First-principles data

crystal, space group, theory, result
Y5PtBi2, "Pnma, #62", r2SCAN+rVV10, field gradient Vzz (Bi) -12.6 ×10²¹ V/m²; field gradient's asymmetry (Bi) 0.80; quadrupole coupling size (Bi) 128 MHz; highest NQR line (Bi) 20.3 MHz
Y2TiRh2, C2/c, r2SCAN, field gradient Vzz (Y) 3.72 ×10²¹ V/m²; field gradient's asymmetry (Y) 0.87; field gradient Vzz (Ti) -3.22 ×10²¹ V/m²; field gradient's asymmetry (Ti) 0.30; quadrupole coupling size (Ti) 19.3 MHz; highest NQR line (Ti) 4.09 MHz
BaSrPd, "P3m1, #156", r2SCAN+rVV10, field gradient Vzz (Ba) -2.28 ×10²¹ V/m²; field gradient's asymmetry (Ba) 0.00; quadrupole coupling size (Ba) 13.0 MHz; highest NQR line (Ba) 6.51 MHz; field gradient Vzz (Sr) 0.65 ×10²¹ V/m²; field gradient's asymmetry (Sr) 0.00
EuGe(PO4)2, "C2/m, #12", r2SCAN, field gradient Vzz (Eu) -17.1 ×10²¹ V/m²; field gradient's asymmetry (Eu) 0.23; quadrupole coupling size (Eu) 373 MHz; highest NQR line (Eu) 111 MHz; field gradient Vzz (Ge) -3.82 ×10²¹ V/m²; field gradient's asymmetry (Ge) 0.30
Sc3Mg3PtSi2, "P-62m, #189", r2SCAN, field gradient Vzz (Sc) 0.79 ×10²¹ V/m²; field gradient's asymmetry (Sc) 0.61; quadrupole coupling size (Sc) 4.20 MHz; highest NQR line (Sc) 0.865 MHz; field gradient Vzz (Mg) 1.04 ×10²¹ V/m²; field gradient's asymmetry (Mg) 0.45
Sr2LaRh9, "R-3m, #166", r2SCAN, field gradient Vzz (Sr) 0.18 ×10²¹ V/m²; field gradient's asymmetry (Sr) 0.00; quadrupole coupling size (Sr) 1.34 MHz; highest NQR line (Sr) 0.224 MHz; field gradient Vzz (La) 9.67 ×10²¹ V/m²; field gradient's asymmetry (La) 0.00
MgAu3Zn3, "R-3, #148", r2SCAN, field gradient Vzz (Mg) 0.74 ×10²¹ V/m²; field gradient's asymmetry (Mg) 0.00; quadrupole coupling size (Mg) 3.54 MHz; highest NQR line (Mg) 1.06 MHz; field gradient Vzz (Zn) 5.36 ×10²¹ V/m²; field gradient's asymmetry (Zn) 0.35
La3Ni2Si4, "C2/m, #12", r2SCAN, field gradient Vzz (Ni) 1.97 ×10²¹ V/m²; field gradient's asymmetry (Ni) 0.84; quadrupole coupling size (Ni) 7.73 MHz; highest NQR line (Ni) 4.30 MHz
ordered RaTe0.25Se0.75, "Pmmm, #47", r2SCAN+rVV10, field gradient Vzz (Te) -2.07 ×10²¹ V/m²; field gradient's asymmetry (Te) 0.86
YMnIrGe2, "I-4m2, #119", r2SCAN, field gradient Vzz (Ge) 5.39 ×10²¹ V/m²; field gradient's asymmetry (Ge) 0.87; quadrupole coupling size (Ge) 25.5 MHz; highest NQR line (Ge) 3.98 MHz
Rb3Pb2PaSe6, "C2/m, #12", r2SCAN+rVV10, field gradient Vzz (Pb) -2.27 ×10²¹ V/m²; field gradient's asymmetry (Pb) 0.55; field gradient Vzz (Pa) 8.30 ×10²¹ V/m²; field gradient's asymmetry (Pa) 0.13
Fr4HgP2, "R-3m, #166", r2SCAN+rVV10, field gradient Vzz (P) 5.30 ×10²¹ V/m²; field gradient's asymmetry (P) 0.00
NH4Ti(C2O4)2·2H2O, "P6_422, #181", r2SCAN+U+rVV10, field gradient Vzz (N) -0.27 ×10²¹ V/m²; field gradient's asymmetry (N) 0.40; quadrupole coupling size (N) 0.131 MHz; highest NQR line (N) 0.112 MHz; field gradient Vzz (Ti) -7.65 ×10²¹ V/m²; field gradient's asymmetry (Ti) 0.67
Sr3Pt7Sn2, R-3m, r2SCAN, field gradient Vzz (Sn) -13.1 ×10²¹ V/m²; field gradient's asymmetry (Sn) 0.00
Hf2TiNi2Rh2As4, "Pm, #6", r2SCAN, field gradient Vzz (Ti) -2.75 ×10²¹ V/m²; field gradient's asymmetry (Ti) 0.13; quadrupole coupling size (Ti) 16.4 MHz; highest NQR line (Ti) 3.51 MHz
BaAg2Zn, "R-3m, #166", r2SCAN, field gradient Vzz (Ba) -8.84 ×10²¹ V/m²; field gradient's asymmetry (Ba) 0.00; quadrupole coupling size (Ba) 50.5 MHz; highest NQR line (Ba) 25.2 MHz; field gradient Vzz (Ag) 11.3 ×10²¹ V/m²; field gradient's asymmetry (Ag) 0.00